First-principles data

With r2SCAN meta-GGA, we obtain for TaNb4Mo3 (space group P4/mmm) an E_above_hull of 23 meV atom⁻¹, an energy of cohesion of 6.42 eV/atom, a N(EF) of 0.78 per eV per atom, an unrenormalized Sommerfeld coefficient γ0 of 14.72 mJ/(mol K²), a ρ of 10.26 g cm⁻³ and a spin-orbit-corrected formation energy per atom of -0.103 eV/atom.
With r2SCAN meta-GGA, we obtain for hexagonal InNi3Sn5 (space group P6/mmm) an E_above_hull of 124 meV atom⁻¹, an energy of cohesion of 3.66 eV/atom, a N(EF) of 0.62 per eV per atom, an unrenormalized Sommerfeld coefficient γ0 of 13.05 mJ/(mol K²), a ρ of 7.89 g cm⁻³ and a spin-orbit-corrected formation energy per atom of -0.033 eV/atom.
With r2SCAN meta-GGA, we obtain for hexagonal Bi2RuSc6 (space group P-62m) an E_above_hull of 3 meV atom⁻¹, an energy of cohesion of 4.50 eV/atom, a N(EF) of 0.70 per eV per atom, an unrenormalized Sommerfeld coefficient γ0 of 14.85 mJ/(mol K²), a ρ of 6.28 g cm⁻³ and a spin-orbit-corrected formation energy per atom of -0.586 eV/atom.
With r2SCAN meta-GGA, we obtain for tetragonal B4IrY (space group I4/mmm) an E_above_hull of 0.0 meV atom⁻¹, an energy of cohesion of 6.71 eV/atom, a N(EF) of 0.14 per eV per atom, an unrenormalized Sommerfeld coefficient γ0 of 1.98 mJ/(mol K²), a ρ of 8.17 g cm⁻³ and a spin-orbit-corrected formation energy per atom of -0.702 eV/atom.
With r2SCAN meta-GGA, we obtain for trigonal AcBaP2Pd2 (space group P-3m1) an E_above_hull of 0.0 meV atom⁻¹, an energy of cohesion of 4.68 eV/atom, a N(EF) of 0.24 per eV per atom, an unrenormalized Sommerfeld coefficient γ0 of 3.36 mJ/(mol K²), a ρ of 7.48 g cm⁻³ and a spin-orbit-corrected formation energy per atom of -1.256 eV/atom.
Calculations on hexagonal Zn3Zr4 (space group P6/mmm) with r2SCAN meta-GGA yield an E_above_hull of 19 meV atom⁻¹, an energy of cohesion of 4.14 eV/atom, a N(EF) of 0.87 per eV per atom, an unrenormalized Sommerfeld coefficient γ0 of 14.42 mJ/(mol K²) and a ρ of 7.07 g cm⁻³.
With r2SCAN meta-GGA, we obtain for WNi3Pd2 (space group Cmmm) an E_above_hull of 87 meV atom⁻¹, an energy of cohesion of 5.01 eV/atom, a N(EF) of 0.55 per eV per atom, an unrenormalized Sommerfeld coefficient γ0 of 7.80 mJ/(mol K²), a ρ of 12.41 g cm⁻³ and a spin-orbit-corrected formation energy per atom of 0.012 eV/atom.
Calculations on tetragonal RuScSn2 (space group I4/mmm) with r2SCAN meta-GGA yield an E_above_hull of 79 meV atom⁻¹, an energy of cohesion of 4.63 eV/atom, a N(EF) of 0.39 per eV per atom, an unrenormalized Sommerfeld coefficient γ0 of 3.64 mJ/(mol K²), a ρ of 7.77 g cm⁻³ and a spin-orbit-corrected formation energy per atom of -0.411 eV/atom.
With r2SCAN meta-GGA, we obtain for orthorhombic Ga2HfNb (space group Amm2) an E_above_hull of 16 meV atom⁻¹, an energy of cohesion of 5.13 eV/atom, a N(EF) of 0.49 per eV per atom, an unrenormalized Sommerfeld coefficient γ0 of 4.60 mJ/(mol K²), a ρ of 9.82 g cm⁻³ and a spin-orbit-corrected formation energy per atom of -0.509 eV/atom.
With r2SCAN meta-GGA, we obtain for cubic Fe2HfNb (space group Fm-3m) an E_above_hull of 161 meV atom⁻¹, an energy of cohesion of 5.56 eV/atom, a N(EF) of 0.65 per eV per atom, an unrenormalized Sommerfeld coefficient γ0 of 6.12 mJ/(mol K²), a ρ of 10.58 g cm⁻³ and a spin-orbit-corrected formation energy per atom of -0.040 eV/atom.
Calculations on Ca4BiSbN (space group I4mm) with r2SCAN+rVV10 yield an E_above_hull of 64 meV atom⁻¹, an energy of cohesion of 3.87 eV/atom, a N(EF) of 0.40 per eV per atom, an unrenormalized Sommerfeld coefficient γ0 of 6.65 mJ/(mol K²), a ρ of 4.57 g cm⁻³ and a spin-orbit-corrected formation energy per atom of -1.168 eV/atom.
With r2SCAN meta-GGA, we obtain for FeRhPt2 (space group Cmmm) an E_above_hull of 39 meV atom⁻¹, an energy of cohesion of 5.60 eV/atom, a N(EF) of 0.83 per eV per atom, an unrenormalized Sommerfeld coefficient γ0 of 7.80 mJ/(mol K²), a ρ of 15.94 g cm⁻³ and a spin-orbit-corrected formation energy per atom of -0.222 eV/atom.
With r2SCAN meta-GGA, we obtain for tetragonal InRu5Si2Zr2 (space group P4/mbm) an E_above_hull of 0.0 meV atom⁻¹, an energy of cohesion of 6.14 eV/atom, a N(EF) of 0.38 per eV per atom, an unrenormalized Sommerfeld coefficient γ0 of 8.9 mJ/(mol K²) and a ρ of 9.12 g cm⁻³.
With r2SCAN meta-GGA, we obtain for tetragonal Au4BiInSb2 (space group I4/mmm) an E_above_hull of 39 meV atom⁻¹, an energy of cohesion of 2.99 eV/atom, a N(EF) of 0.45 per eV per atom, an unrenormalized Sommerfeld coefficient γ0 of 8.40 mJ/(mol K²), a ρ of 11.9 g cm⁻³ and a spin-orbit-corrected formation energy per atom of -0.042 eV/atom.
With r2SCAN meta-GGA, we obtain for hexagonal Fe6Sn6Y (space group P6/mmm) an E_above_hull of 71 meV atom⁻¹, an energy of cohesion of 4.05 eV/atom, a N(EF) of 0.43 per eV per atom, an unrenormalized Sommerfeld coefficient γ0 of 13.3 mJ/(mol K²), a ρ of 8.28 g cm⁻³ and a spin-orbit-corrected formation energy per atom of -0.075 eV/atom.
Calculations on La2NiAu3Sn4 (space group P-4m2) with r2SCAN meta-GGA yield an E_above_hull of 55 meV atom⁻¹, an energy of cohesion of 4.20 eV/atom, a N(EF) of 0.49 per eV per atom, an unrenormalized Sommerfeld coefficient γ0 of 11.5 mJ/(mol K²), a ρ of 9.87 g cm⁻³ and a spin-orbit-corrected formation energy per atom of -0.629 eV/atom.
With r2SCAN meta-GGA, we obtain for Ta4FeNi (space group P4/mcc) an E_above_hull of 23 meV atom⁻¹, an energy of cohesion of 6.99 eV/atom, a N(EF) of 0.84 per eV per atom, an unrenormalized Sommerfeld coefficient γ0 of 11.82 mJ/(mol K²), a ρ of 14.91 g cm⁻³ and a spin-orbit-corrected formation energy per atom of -0.149 eV/atom.
With r2SCAN+rVV10, we obtain for SbS (space group P-3m1) an E_above_hull of 79 meV atom⁻¹, an energy of cohesion of 3.12 eV/atom, a N(EF) of 0.04 per eV per atom, an unrenormalized Sommerfeld coefficient γ0 of 0.20 mJ/(mol K²), a ρ of 4.95 g cm⁻³ and a spin-orbit-corrected formation energy per atom of -0.178 eV/atom.
With r2SCAN meta-GGA, we obtain for tetragonal Al2NbPd9 (space group P4/mmm) an E_above_hull of 6 meV atom⁻¹, an energy of cohesion of 4.80 eV/atom, a N(EF) of 0.35 per eV per atom, an unrenormalized Sommerfeld coefficient γ0 of 10.0 mJ/(mol K²) and a ρ of 10.35 g cm⁻³.
Calculations on rhombohedral PPt6Y2 (space group R-3m) with r2SCAN meta-GGA yield an E_above_hull of 0.0 meV atom⁻¹, an energy of cohesion of 6.18 eV/atom, a N(EF) of 0.28 per eV per atom, an unrenormalized Sommerfeld coefficient γ0 of 5.94 mJ/(mol K²), a ρ of 14.61 g cm⁻³ and a spin-orbit-corrected formation energy per atom of -1.066 eV/atom.
With r2SCAN meta-GGA, we obtain for cubic NaPmPt4 (space group F-43m) (remark: 4f levels left out) an E_above_hull of 0.0 meV atom⁻¹, a N(EF) of 0.80 per eV per atom, an unrenormalized Sommerfeld coefficient γ0 of 11.34 mJ/(mol K²), a ρ of 14.26 g cm⁻³ and a spin-orbit-corrected formation energy per atom of -0.894 eV/atom.
With r2SCAN+rVV10, we obtain for Y6BiSe4 (space group Cmcm) an E_above_hull of 4 meV atom⁻¹, an energy of cohesion of 5.28 eV/atom, a N(EF) of 0.55 per eV per atom, an unrenormalized Sommerfeld coefficient γ0 of 14.3 mJ/(mol K²), a ρ of 6.26 g cm⁻³ and a spin-orbit-corrected formation energy per atom of -1.688 eV/atom.
Calculations on trigonal Sc2Zn3Zr (space group P-3m1) with r2SCAN meta-GGA yield an E_above_hull of 17 meV atom⁻¹, an energy of cohesion of 3.39 eV/atom, a N(EF) of 0.65 per eV per atom, an unrenormalized Sommerfeld coefficient γ0 of 9.24 mJ/(mol K²) and a ρ of 5.67 g cm⁻³.
Calculations on rhombohedral Li3Pu3S8Sn (space group R-3m) with r2SCAN meta-GGA yield an E_above_hull of 37 meV atom⁻¹, an energy of cohesion of 4.38 eV/atom, a N(EF) of 0.22 per eV per atom, an unrenormalized Sommerfeld coefficient γ0 of 7.7 mJ/(mol K²), a ρ of 5.58 g cm⁻³ and a spin-orbit-corrected formation energy per atom of -1.606 eV/atom.
With r2SCAN meta-GGA, we obtain for hexagonal CeCuSn (space group P6_3mc) an E_above_hull of 0.0 meV atom⁻¹, an energy of cohesion of 4.32 eV/atom, a N(EF) of 0.05 per eV per atom, an unrenormalized Sommerfeld coefficient γ0 of 0.33 mJ/(mol K²), a ρ of 7.53 g cm⁻³ and a spin-orbit-corrected formation energy per atom of -0.605 eV/atom.
With r2SCAN meta-GGA, we obtain for monoclinic MnNbTi4 (space group C2/m) an E_above_hull of 52 meV atom⁻¹, an energy of cohesion of 4.72 eV/atom, a N(EF) of 0.80 per eV per atom, an unrenormalized Sommerfeld coefficient γ0 of 11.28 mJ/(mol K²) and a ρ of 5.92 g cm⁻³.
With r2SCAN meta-GGA, we obtain for tetragonal HfRh2Sr (space group P4/mmm) an E_above_hull of 56 meV atom⁻¹, an energy of cohesion of 5.40 eV/atom, a N(EF) of 0.35 per eV per atom, an unrenormalized Sommerfeld coefficient γ0 of 3.28 mJ/(mol K²), a ρ of 9.82 g cm⁻³ and a spin-orbit-corrected formation energy per atom of -0.638 eV/atom.
Calculations on triclinic S12Ti7 (space group P-1) with r2SCAN meta-GGA yield an E_above_hull of 0.0 meV atom⁻¹, an energy of cohesion of 5.17 eV/atom, a N(EF) of 0.44 per eV per atom, an unrenormalized Sommerfeld coefficient γ0 of 19.8 mJ/(mol K²) and a ρ of 3.39 g cm⁻³.
Calculations on AuAsTe (space group P-1) with r2SCAN+rVV10 yield an E_above_hull of 70 meV atom⁻¹, an energy of cohesion of 3.11 eV/atom, a N(EF) of 0.33 per eV per atom, an unrenormalized Sommerfeld coefficient γ0 of 2.31 mJ/(mol K²), a ρ of 8.67 g cm⁻³ and a spin-orbit-corrected formation energy per atom of 0.017 eV/atom.
With r2SCAN meta-GGA, we obtain for tetragonal Au4Cu4Ga (space group I4/mmm) an E_above_hull of 59 meV atom⁻¹, an energy of cohesion of 3.60 eV/atom, a N(EF) of 0.30 per eV per atom, an unrenormalized Sommerfeld coefficient γ0 of 6.30 mJ/(mol K²), a ρ of 13.93 g cm⁻³ and a spin-orbit-corrected formation energy per atom of -0.039 eV/atom.
With r2SCAN meta-GGA, we obtain for trigonal CeLi6N6U2 (space group P-3) an E_above_hull of 2 meV atom⁻¹, an energy of cohesion of 4.68 eV/atom, a N(EF) of 0.34 per eV per atom, an unrenormalized Sommerfeld coefficient γ0 of 12.2 mJ/(mol K²), a ρ of 6.83 g cm⁻³ and a spin-orbit-corrected formation energy per atom of -1.161 eV/atom.
With r2SCAN meta-GGA, we obtain for monoclinic KS3TcTi (space group P2_1/m) an E_above_hull of 85 meV atom⁻¹, an energy of cohesion of 4.67 eV/atom, a N(EF) of 0.19 per eV per atom, an unrenormalized Sommerfeld coefficient γ0 of 2.64 mJ/(mol K²) and a ρ of 3.71 g cm⁻³.